| Crystal | Symmetry | Method | E above hull [meV/atom] | Cohesive energy (E_coh) [eV atom⁻¹] | Total density of states (TDOS) at EF [per eV per atom] | Bare electronic specific heat coefficient γ [mJ/(mol K²)] | Mass density [g/cc] | SOC-corrected formation energy [eV atom⁻¹] |
|---|---|---|---|---|---|---|---|---|
| intermetallic Mg₆IrAg₃ | P2₁/m, No. 11 | DFT-r2SCAN | 46 | 2.82 | 0.29 | 6.9 | 6.18 | -0.215 |